Simulation summary

We ran r2SCAN on monoclinic W4Mo3 (C2/m) and found that its unit cell volume (14 atoms) is 221.1 Å³.

When Ti7N8 (Cmmm) is calculated with r2SCAN, the conventional cell volume (30 atoms) is 299.4 Å³.

We ran r²SCAN+rVV10 on tetragonal LaAuO (P4/nmm) and found that its cell volume is 121.8 Å³ and its number of formula units Z is 2.

We ran PBEsol on cubic Ba2TiPbO6 (Fm-3m) and found that its conventional cell volume (Z = 4) is 562.8 Å³ and its volume per atom is 14.07 Å³.

When trigonal Ti2SnO6 (P-31m) is calculated with AM05, the cell volume V (9 atoms) is 97.01 Å³.

We ran r²SCAN+rVV10 on monoclinic MgNiGe3As4 (C2/m) and found that its unit cell volume is 731.5 Å³, its number of formula units Z is 4 and its volume per atom is 20.32 Å³.

We ran r2SCAN on rhombohedral Zr2IrZn16 (R3m) and found that its volume of the conventional unit cell (hexagonal axes) is 837.3 Å³, its number of formula units Z is 3 and its volume per atom is 14.69 Å³.

We ran HSE06 on orthorhombic LiLu3O5 (Cmcm) and found that its unit-cell volume is 442.8 Å³ and its number of atoms in the cell is 36.

When monoclinic AuSbO4 (C2/c) is calculated with PBE, the unit cell volume is 417.3 Å³ and the number of formula units Z is 4.

We ran SevenNet-l3i5 (machine-learned potential) on monoclinic IrCu (C2/m) and found that its unit cell volume is 283.7 Å³, its number of formula units Z is 10 and its volume per atom is 14.18 Å³.

When YGaN2 (C2/m) is calculated with r2SCAN, the unit cell volume (24 atoms) is 299.1 Å³.

We ran PET-MAD-S 1.6 (machine-learned potential) on KNa2As (R3m) and found that its unit-cell volume (hexagonal axes, Z = 3) is 388.0 Å³.

When Cr3Ni (Cmmm) is calculated with HSE06, the volume of the unit cell (8 atoms) is 87.25 Å³.

When orthorhombic Ge4SSe3 (Pmmm) is calculated with SevenNet-0 (machine-learned potential), the unit cell volume is 180.0 Å³ and the number of formula units Z is 1.

We ran r²SCAN+rVV10 on rhombohedral CsAcO2 (R-3m) and found that its conventional cell volume (hexagonal axes) is 270.1 Å³ and its number of atoms in the cell is 12.

When rhombohedral lead monosulfide (R3m) is calculated with PET-OMat-S (machine-learned potential), the volume of the conventional unit cell (hexagonal axes, Z = 9) is 594.3 Å³.

When TiTa2VS8 (P2/m) is calculated with LDA (remark: doubtful), the cell volume (12 atoms) is 206.8 Å³.

When tetragonal SiGe2C (P-4m2) is calculated with PET-OMAD-S (machine-learned potential), the cell volume V (4 atoms) is 65.09 Å³.

We ran HSE06 on trigonal Ra2BiTaO6 (P3m1) and found that its conventional cell volume (10 atoms) is 213.8 Å³ and its volume per atom is 21.38 Å³.

When monoclinic MgSbS2I (C2/m) is calculated with PBEsol, the volume of the conventional unit cell (20 atoms) is 486.6 Å³ and the volume per atom is 24.33 Å³.

We ran MACE-MPA-0 (machine-learned potential) on orthorhombic MnFe2Ni3 (Pmmm) and found that its volume of the conventional unit cell (6 atoms) is 69.12 Å³ and its volume per atom is 11.52 Å³.

We ran rev-vdW-DF2 on β-tetraphosphorus pentasulfide and found that its volume of the unit cell (18 atoms) is 404.7 Å³ and its volume per atom is 22.49 Å³.

When tetragonal AuBiO4 (I-4) is calculated with MACE-MPA-0 (machine-learned potential) (remark: doubtful: it relaxed to a cell whose proportions differ from the given one's by over 8%), the unit cell volume is 211.6 Å³, the number of formula units Z is 2 and the volume per atom is 17.63 Å³.

We ran r2SCAN on hexagonal RuIr2Zn9 (P63/mmc) and found that its unit cell volume (Z = 2) is 325.4 Å³.

When α′-Ag3In is calculated with PBEsol, the unit cell volume (4 atoms) is 70.95 Å³.

When Cu3Au-type TiPt3 is calculated with HSE06, the unit cell volume is 59.74 Å³ and the number of formula units Z is 1.

We ran r²SCAN+rVV10 on hexagonal hafnium(III) iodide (P63/mcm) and found that its conventional cell volume is 296.7 Å³ and its number of formula units Z is 2.

When rhombohedral ordered Zr0.75Ti0.25S2 (R-3m) is calculated with rVV10, the volume of the unit cell (hexagonal axes) is 820.8 Å³, the number of atoms in the cell is 36 and the volume per atom is 22.80 Å³.

We ran r2SCAN on orthorhombic HfTi2SiO8 (Imm2) and found that its volume of the conventional unit cell is 245.9 Å³ and its number of atoms in the cell is 24.

When rhombohedral FrK2Ag3Bi2 (R-3m) is calculated with HSE06, the volume of the conventional unit cell (hexagonal axes, Z = 3) is 855.2 Å³.

When zinc-blende ZnTe is calculated with CHGNet 0.3.0+D3(BJ) (machine-learned potential), the unit cell volume (8 atoms) is 226.1 Å³.

When trigonal Co2NiCu3 (P3m1) is calculated with EAM (force field), the unit cell volume (6 atoms) is 69.04 Å³.